{"compound": "GaGeO3", "space_group": "P-31m", "system": "gallium-on-germanium antisite defect", "method": "the study of a defect (r²SCAN, along one configuration coordinate)", "width of the defect's emission band at half its height, at 300 K [eV]": 0.68, "defect's Huang-Rhys factor": 15.9}